Computed values

* Sr2AsN2 (space group #12): r²SCAN elastic stiffness constant C44 23.4 GPa, elastic stiffness constant C55 39.6 GPa, elastic stiffness constant C66 3.9 GPa, elastic stiffness constant C15 -25.1 GPa, elastic stiffness constant C25 0.6 GPa, elastic stiffness constant C35 -7.3 GPa
* aluminium monoxycarbide (space group #115), +4.5% biaxial strain in (001), no Poisson relaxation: HSE06 calculated lowest direct bandgap 2.534 eV
* CrB-type zirconium monosilicide, Ge_Si, substitution level 1/12: r²SCAN a 3.776 Å, b lattice parameter 9.961 Å, c lattice constant 3.767 Å, average of the 9 shortest interatomic distances from the doping site 2.745 Å, relative change in mean atomic volume 0.509 %
* amorphous Al2O3, Gd on Al's site, mean over sites: HSE06 (remark: this method missed its lab check; a learned potential made the glass; only 1 of 6 sites gave a value) vertical charge transition level above the VBM, charge -1 to 0 3.03 eV, vertical transition level (-1 → 0), depth below the conduction band minimum 2.49 eV
* amorphous As0.5Te0.3Sb0.1Sn0.1: r2SCAN+rVV10 (remark: a learned potential made the glass; its conductivities tend to be high) Cahill-Pohl lower limit to the thermal conductivity at 300 K 0.30 W/(m·K), glass-limit thermal conductivity from Cahill's formula for T ≫ Θ_D 0.30 W/(m·K), compressional wave velocity 2.50 km s⁻¹, transverse elastic wave velocity 1.38 km s⁻¹
* SnNi2Pu2 (space group #127): r²SCAN main component V_zz of the EFG tensor at Ni 5.54 ×10²¹ V/m², Ni-site field-gradient asymmetry parameter 0.13, absolute value of the nuclear quadrupole coupling constant of nickel 21.7 MHz, highest nuclear quadrupole resonance frequency of nickel 10.9 MHz, main component V_zz of the EFG tensor at Sn 6.33 ×10²¹ V/m², Sn-site field-gradient asymmetry parameter 0.00
* LuO2H2Br (space group #62): r2SCAN + SOC r2SCAN+SOC band gap 4.43 eV
* Ir2BaGeP (space group #107): r²SCAN average QTAIM atomic volume of Ba 26.2 Å³, average QTAIM atomic volume of Ir 20.1 Å³, average QTAIM atomic volume of Ge 20.3 Å³, average QTAIM atomic volume of P 18.1 Å³
* Co3LaSi2 (space group #191): r²SCAN hyperbolic bandwidth 0.00 eV, mean imaginary part of the interband dielectric function from 800 to 2500 nm 34
* CoSnSi (space group F-43m): r²SCAN elastic shear modulus 48 GPa, Young's modulus E 129 GPa
* Be4SiO3N2 (space group #119): r2SCAN, harmonic frequency of the lowest-lying optic mode at the Brillouin-zone centre (r²SCAN, imaginary taken as negative) 252 1/cm, r2SCAN maximum zone-center phonon frequency without the nonanalytic correction 1052 1/cm, lowest r2SCAN phonon frequency at zone-boundary points q = G/2 (negative if imaginary) 133 1/cm, most negative vibrational frequency with the r2SCAN meta-GGA (0 if all frequencies are real) 0 1/cm, highest r2SCAN phonon frequency 1100 1/cm, avg. phonon freq. (DFT, r2SCAN) 626 1/cm
* molybdenum sulfoselenide (space group #164), Se_Mo: DD-RSH-CAM E(0/-1) - E_VBM 0.62 eV, E_CBM - E(0/-1) 0.65 eV
* monoclinic gadolinium sesquioxide (space group #12): r2SCAN and HSE06 total (electronic + ionic) dielectric constant 24.3; vs experiment: Gd2O3 (Ia-3): static permittivity = 16
* Ga3Ru2NiSc3 (space group #189): r²SCAN Ga 4s orbital occupancy per atom 1.2, DOS-weighted average of E − E_F over occupied Ga 4s states -6.64 eV, Ga 4p orbital occupancy per atom 2.3, DOS-weighted average of E − E_F over occupied Ga 4p states -2.92 eV
* CdPa2C (space group #194): PBEsol volume 20.0 Å3/atom
* potassium trithiotellurite (space group #14): HSE06 BTE-calculated a-axis lattice thermal conductivity κ_L at T = 300 K at the HSE06 level 0.65 W/(m·K), BTE-calculated LTC along the b axis at 300 K using HSE06 0.36 W/(m·K), c-axis lattice thermal conductivity at 300 K from the Boltzmann transport equation with HSE06 0.66 W/(m·K), thermal-conductivity-weighted median phonon mean free path at 300 K from HSE06 BTE calculations 11.5 nm, Tr(κ_L)/3 of the isotope-pure crystal at 300 K from the phonon Boltzmann equation with HSE06 0.55 W/(m·K), fractional four-phonon scattering rate Γ_4/Γ_tot of heat-carrying phonons at 300 K from the HSE06 Boltzmann transport equation (BTE) 16.7 %
* scandium(III) selenite (space group #176), S_O, Wyckoff position 12i (0.17, 0.75, 0.58), at the chemical potential limit that most favours the defect: r2SCAN with HSE06 band edges (remark: further charges may be stable) formation energy (E_F = E_g/2) 3.74 eV
* BiCo5Sc12 (space group #71): r²SCAN mean Bader effective charge Q_B of Co -2.26 e, mean Bader effective charge Q_B of Bi -2.06 e
* rhombohedral indium(II) selenide, Cl_Se, Wyckoff position 3a (0, 0, 0.28): HSE06 E(+1/0) - E_VBM 1.13 eV, E_CBM - E(+1/0) 0.02 eV
* PuCsCl6 (space group #12): r2SCAN+rVV10 nearest-neighbour bond length d(Pu–Cl) 2.50 Å, nearest-neighbour bond length d(Cs–Cl) 3.65 Å
* AgCd2AlS4 (space group Pmn21), temperature: 600, bands: hse06, carriers: electrons, doping: 19: strained cells' stresses (r2SCAN) longitudinal modulus C_L as entered in AMSET 88 GPa
* Lu2Ge2O7 (space group C2/m): PBEsol θ_D from the mean sound velocity 387.0 K
* AgNCO (space group #11): r²SCAN calculated band-gap energy 3.37 eV
* Sr2YMnS5 (space group Cmc21), at 600 K: r²SCAN κ_lat (a axis) 1.3 W/(m·K), lattice thermal conductivity along [010] 0.48 W/(m·K), phonon thermal conductivity parallel to c 0.60 W/(m·K)
* Zn3Rh2Hf3 (space group #189): r²SCAN formation energy from the elements -0.54 eV/atom
* ZrPd7Sn2 (space group I4/mmm): r²SCAN 4d-projected local density of states at the Fermi level per eV per zirconium atom 0.43, 4d-projected local density of states at the Fermi level per eV per palladium atom 0.14, 5s-projected local density of states at the Fermi level per eV per tin atom 0.057, 5p-projected local density of states at the Fermi level per eV per tin atom 0.43
* Tl3Ca2NpSe6 (space group C2/m): r2SCAN+rVV10 energy separation to the next valence band of the same spin 0.69 eV
* Zn4Pd6TiHf (space group #139): HSE06 N(E) within ~0.4 eV of E_F 0.416 states/eV per atom, ω_max(Γ) of the simulation cell 247.1 1/cm
* WMo3Te8 (space group #44): MS2 (remark: doubtful: it includes the strain energy of another functional's geometry) formation energy from the elements -0.26 eV/atom
* Ru4MoV5 (space group #123): r²SCAN elastic shear modulus 103 GPa, Young's modulus E 272 GPa, Poisson ratio 0.32, D_calc 9.23 g/cm3, B 251 GPa, elastic anisotropy (universal index) 0.02
* γ-titanium monoaluminide: HSE06 N(E) within ~0.2 eV of E_F 0.552 states/eV per atom, avg. Fermi velocity v_F 5.438 10⁵ m/s
* NbSc2BiO8 (space group #65): HSE06 calculated band-gap energy 1.86 eV